First-principles data

orthorhombic Cu2HgGeSe2Te2 in No. 38, [100] axis strained uniaxially by +1.2% by r2SCAN → computed electronic band gap 0.00 eV
monoclinic Dy4Ni2InGe4 in No. 12 by r2SCAN → L* 76, a* coordinate in CIELAB color space 0.00, CIE b* 3, chroma (C*ab) 3
Fe3Al2Si in P-3m1, +2% biaxial strain in the (0001) plane by PBEsol → volume per atom 11.3 A^3/atom
rhombohedral Ga3AlBSb5 in No. 160, (0001) biaxial strain, ε = +3% by PBEsol → DOS near EF (about ±0.2 eV) 0.061 states/eV per atom, strain energy Es 17.16 meV atom⁻¹, average in-plane stress (tensile positive) 3.288 GPa
orthorhombic ScB2C2(001) slab in No. 55, terminated by a half layer of Sc, with B2C2 beneath by r2SCAN → tensile surface stress τ averaged over in-plane directions 0.8 N/m
orthorhombic Si2O3S in No. 63 by r2SCAN+rVV10 → density ρ 2.28 g/cm^3, cohesive energy per atom 5.94 eV/atom
tetragonal ZrRh4Zn2Sn in No. 123 by r2SCAN → λ_dip (reflectance) 700 nm, reflectance R(λ_dip) 48 %
rhombohedral Na2AgSbCl6 in No. 146 by r2SCAN+rVV10 → effective mass of electrons 0.94 m_0
tetragonal Sr2Zn4InGa3 in No. 115 by r2SCAN → abs(CQ) for In 175 MHz, highest nuclear quadrupole resonance frequency of indium 29.1 MHz
monoclinic Rb4Au2ICl in No. 10 by r2SCAN+rVV10 → electron effective mass along [010] 0.47 m_0, effective mass of electrons along the crystallographic a axis 0.52 m_0, conduction-band effective mass normal to the (001) plane 0.78 m_0
tetragonal Pd2AuSn in No. 123 by HSE06 (remark: doubtful: it relaxed to a cell whose proportions differ from the given one's by over 8%) → volume per atom 16.8 A^3/atom
orthorhombic KLiCu2Br4 in No. 23, [010] axis strained uniaxially by -1% by PBEsol → minimum optical phonon frequency ω_min at the Γ point (imaginary modes negative) 29.77 cm^-1
orthorhombic Cu2CdSiTe2Se2(111) slab in No. 42, terminated by a half layer of Cd, with Se beneath and, on the other side, terminated by a half layer of Cd, with Te beneath by r2SCAN+rVV10 → average surface energy 0.50 J m-2, mean tensile surface stress τ (in-plane average) 0.5 N/m
monoclinic Pb2Ge8SeS3Te6 in No. 8 by r2SCAN → volume per atom 26.9 A^3/atom
rhombohedral Al6C3N2 in No. 166, temperature: 300, grain: 20 by Boltzmann equation in r2SCAN → Tr(κL)/3 at 300 K from DFT (r2SCAN) and the Boltzmann transport equation 24.22 W/(m·K), smallest principal value of the lattice thermal conductivity tensor at 300 K from the Boltzmann transport equation with r²SCAN 22.33 W/(m·K), ratio of largest to smallest principal lattice thermal conductivity at 300 K from the phonon Boltzmann equation at the r²SCAN level 1.13, mean relative spectral width of the phonon modes at 300 K from Boltzmann transport theory at the r²SCAN level 1.25 %, wave-like tunneling fraction of the lattice thermal conductivity at 300 K from the Boltzmann transport equation with r2SCAN 2.39 %, direction-averaged κL (r2SCAN, 300 K, 20 nm grains) 9.38 W/(m·K)
rhombohedral Cs2EuTa6Cl18 in No. 148 by r2SCAN+rVV10 → shortest Ta–Cl bond length 2.46 Å, shortest Eu–Cl bond length 2.85 Å, shortest Cs–Cl bond length 3.48 Å